{"compound": "AgCu2GaS4", "space_group": "Pmn21", "system": "-2% uniaxial strain along [001]", "method": "r2SCAN", "longest Ga–neighbour distance in the first coordination sphere [Å]": 2.299, "average transverse strain [%]": 0.713}
{"compound": "LuGa2Al4P7", "space_group": "Imm2", "system": "at 0.5 GPa", "method": "r2SCAN", "longest Ga–neighbour distance in the first coordination sphere [Å]": 2.376, "volume change [%]": -0.582}
{"compound": "InGa2P2Sb", "space_group": "Imm2", "method": "HSE06", "longest Ga–neighbour distance in the first coordination sphere [Å]": 2.599}